First-principles data

Within PBE, Ge3N4 (I-43d) is found to have a unit-cell volume (Z = 4) of 332.3 Å³.